With PET-OMat-S (machine-learned potential), we obtain for AgLiCaS2 (space group I-4m2) a lowest optical phonon at the zone centre (negative if imaginary) of -87.20 cm⁻¹. Calculations on hexagonal close-packed Sr with GGA-PBEsol yield a lowest optical phonon at the zone centre (negative if imaginary) of 40.85 cm⁻¹. With MACE-MPA-0 (machine-learned potential), we obtain for YGaO$_3$ (space group R32) a lowest optical phonon at the zone centre (negative if imaginary) of 120.6 cm⁻¹. With GGA-PBEsol, we obtain for cubic SrF$_2$ (at p = 20 GPa) a lowest optical phonon at the zone centre (negative if imaginary) of 320.6 cm⁻¹, a mean lattice thermal conductivity at 300 K of 35.49 W/(m K) and a mean lattice thermal conductivity at 300 K with a single isotope of each element of 35.73 W/(m K). In the lab, SrF2 (cubic, Fm-3m) at ambient pressure shows a thermal conductivity of 8.3 W/(m K) (single crystal, 300 K).